Computed values

| crystal | functional | remark | result |
|---|---|---|---|
| amorphous Al0.7Hf0.3O1N0.43 on GaN | r2SCAN with hybrid band edges | a learned potential made the glass | VBO (semiconductor − the insulator) 0.337 eV |
| I4/mmm TiGa$_{3}$ (112) contact on Pbcn BiVO$_{4}$ (010) | r2SCAN+rVV10 with HSE06 band edges | this method failed a lab check: a barrier's change between two metals on one substrate | E$_{F}$ − E$_{v}$ at the interface 3.22 eV |
| largely disordered Zr$_{3}$Pt in contact with amorphous ZrO$_{2}$, interfacial oxygen 2 nm⁻² | r2SCAN with HSE06 band edges | a learned potential made the glass; doubtful | E$_{F}$ − E$_{v}$ at the interface 4.258 eV |
| crystalline Re$_{3}$Hf in contact with amorphous ZrO$_{2}$, interfacial oxygen 4.5 nm⁻² | r2SCAN with HSE06 band edges | a learned potential made the glass; doubtful | E$_{F}$ − E$_{v}$ at the interface 3.748 eV |
| crystalline Ti$_{3}$TaC$_{4}$ in contact with amorphous ZrO$_{2}$, interfacial oxygen 4.5 nm⁻² | r2SCAN with HSE06 band edges | a learned potential made the glass; doubtful | E$_{F}$ − E$_{v}$ at the interface 4.215 eV |
| CaIn in contact with amorphous ZrO$_{2}$ | r2SCAN with HSE06 band edges | a learned potential made the glass; doubtful | E$_{F}$ − E$_{v}$ at the interface 4.351 eV |
| Pt (111)/1L-BiOBr contact | r2SCAN+rVV10 with HSE06 band edges | this method failed a lab check: a barrier's change between two contacts, against spectra | E$_{F}$ − E$_{v}$ at the interface 2.95 eV |
| amorphous Hf$_{0.7}$Zn$_{0.3}$O$_{1.7}$ gate dielectric on 4H-SiC | r2SCAN with hybrid band edges | a learned potential made the glass | VBO (semiconductor − the insulator) 1.948 eV |
| C2/m Ni$_{3}$Sn$_{4}$ (20-1) contact on R-3m Bi$_{2}$Se$_{3}$ (0001) | r2SCAN+rVV10 with HSE06 band edges | this method failed a lab check: a barrier's change between two metals on one substrate | E$_{F}$ − E$_{v}$ at the interface 1.14 eV |
| crystalline MoZrC$_{2}$ in contact with amorphous Al$_{2}$O$_{3}$, interfacial oxygen 7 nm⁻² | r2SCAN with HSE06 band edges | a learned potential made the glass; doubtful | E$_{F}$ − E$_{v}$ at the interface 3.572 eV |
| amorphous Y$_{0.6}$P$_{0.4}$O$_{1.9}$ gate dielectric on GaN | r2SCAN with hybrid band edges | a learned potential made the glass | VBO (semiconductor − the insulator) 1.408 eV |
| crystalline TaN in contact with amorphous Al$_{2}$O$_{3}$, interfacial oxygen 4.5 nm⁻² | r2SCAN with HSE06 band edges | a learned potential made the glass; doubtful | E$_{F}$ − E$_{v}$ at the interface 2.826 eV |
| Ba3Be on amorphous HfO2 | r2SCAN with HSE06 band edges | a learned potential made the glass; doubtful | E$_{F}$ − E$_{v}$ at the interface 4.55 eV |
| amorphous Hf$_{0.8}$Dy$_{0.2}$O$_{1.9}$ gate dielectric on 4H-SiC | r2SCAN with hybrid band edges | a learned potential made the glass; 4f levels left out | VBO (semiconductor − the insulator) 2.206 eV |
| crystalline W$_{3}$Mo in contact with amorphous HfSiO$_{4}$, interfacial oxygen 7 nm⁻² | r2SCAN with HSE06 band edges | a learned potential made the glass; doubtful | E$_{F}$ − E$_{v}$ at the interface 3.808 eV |
| crystalline Ru$_{3}$Ni in contact with amorphous HfO$_{2}$, interfacial oxygen 2 nm⁻² | r2SCAN with HSE06 band edges | a learned potential made the glass; doubtful | E$_{F}$ − E$_{v}$ at the interface 3.138 eV |
| monolayer Bi2Te3 on Cu(110) | r2SCAN+rVV10 with HSE06 band edges | this method failed a lab check: a barrier's change between two contacts, against spectra | E$_{F}$ − E$_{v}$ at the interface 1.42 eV |
| Pb$_{3}$In in contact with amorphous SiO$_{2}$ | r2SCAN with HSE06 band edges | a learned potential made the glass; doubtful | E$_{F}$ − E$_{v}$ at the interface 5.29 eV |
| crystalline HfVN$_{2}$ in contact with amorphous HfO$_{2}$, interfacial oxygen 2 nm⁻² | r2SCAN with HSE06 band edges | a learned potential made the glass; doubtful | E$_{F}$ − E$_{v}$ at the interface 4.228 eV |
| crystalline W$_{3}$Ir in contact with amorphous Al$_{2}$O$_{3}$, interfacial oxygen 7 nm⁻² | r2SCAN with HSE06 band edges | a learned potential made the glass; doubtful | E$_{F}$ − E$_{v}$ at the interface 3.516 eV |
| NbS$_{2}$/1L-BiOBr contact | r2SCAN+rVV10 with HSE06 band edges | this method failed a lab check: a barrier's change between two contacts, against spectra | E$_{F}$ − E$_{v}$ at the interface 1.771 eV |